Simulation summary

LaYO3 (space group P3m1)
functional: PW91
volume of the conventional unit cell (Z = 1): 75.81 Å³

CuPt-ordered In2PAs (space group #160)
functional: GFN1-xTB (tight binding)
unit cell volume (hexagonal axes): 326.9 Å³
number of formula units Z: 3

titanium tantalum vanadium oxide (TiTaVO6) (space group #102)
functional: r2SCAN+U
volume of the unit cell (Z = 2): 195.7 Å³
volume per atom: 10.87 Å³

gallium nitride (space group #194)
functional: LAK
unit cell volume (Z = 2): 39.21 Å³
volume per atom: 9.803 Å³

Nb2TaMo3 intermetallic (space group #99)
functional: HSEsol
conventional cell volume (Z = 1): 97.23 Å³
volume per atom: 16.21 Å³

ZrHfO4 (space group R-3m)
functional: DFT (PBEsol)
volume of the unit cell (hexagonal axes): 193.2 Å³
number of formula units Z: 3

copper nickel telluride (Cu3NiTe4) (space group #215)
functional: SevenNet-l3i5 (machine-learned potential)
conventional cell volume (Z = 1): 186.6 Å³

barium silver antimonide (BaAgSb) (space group #194)
functional: r2SCAN meta-GGA
cell volume (Z = 2): 191.0 Å³
volume per atom: 31.83 Å³

InSb2S4Cl (space group #12)
functional: PBE+D3
cell volume V: 761.3 Å³
number of formula units Z: 4

HfPdIn intermetallic (space group #194)
functional: r2SCAN+SOC
unit cell volume: 112.3 Å³
number of atoms in the cell: 6

CsHgBi intermetallic (space group #63)
functional: DFT (PBE)
volume of the unit cell (Z = 4): 604.7 Å³

delafossite copper gallium oxide (space group #166)
functional: PET-OMAD-S (machine-learned potential)
unit-cell volume (hexagonal axes): 130.9 Å³
number of formula units Z: 3

Y10FeAl3 intermetallic (space group #194)
functional: DFT (PBE)
volume of the conventional unit cell (Z = 2): 754.0 Å³

yttrium manganese tin silicide (Y2Mn4SnSi3) (space group #38)
functional: optB88-vdW
volume of the conventional unit cell: 336.3 Å³
number of formula units Z: 2

lithium zirconium oxide (Li2Zr4O9) (space group #165)
functional: HSE06 hybrid DFT
cell volume (30 atoms): 364.2 Å³
volume per atom: 12.14 Å³

tantalum germanide (Ta2Ge) (space group #139)
functional: DFT (PBEsol)
unit cell volume (Z = 2): 100.3 Å³

TiCo intermetallic (space group #221)
functional: TPSS
remark: not the ground state
cell volume V: 25.94 Å³
number of atoms in the cell: 2

lithium tin tungsten oxide (Li2SnWO6) (space group #146)
functional: r2SCAN meta-GGA
unit cell volume (hexagonal axes): 312.2 Å³
number of atoms in the cell: 30
volume per atom: 10.41 Å³

In4AlAsSb4 (space group R3m)
functional: r2SCAN meta-GGA
unit cell volume (hexagonal axes): 979.6 Å³
number of atoms in the cell: 30

titanium niobium carbide (TiNb2C2) (space group #15)
functional: DFT (PBEsol)
unit-cell volume: 251.8 Å³
number of formula units Z: 4

LaAg3Al2 intermetallic (space group #191)
functional: r2SCAN meta-GGA
cell volume (6 atoms): 121.3 Å³

Zr2SiN4 (space group #14)
functional: r2SCAN meta-GGA
unit-cell volume (28 atoms): 310.0 Å³
volume per atom: 11.07 Å³

tetragonal barium molybdate
functional: PET-OMAD-S (machine-learned potential)
cell volume V (24 atoms): 394.9 Å³
volume per atom: 16.45 Å³

BaLaZn2Ga2 intermetallic (space group #164)
functional: HSE06 hybrid DFT
conventional cell volume: 156.8 Å³
number of atoms in the cell: 6
volume per atom: 26.13 Å³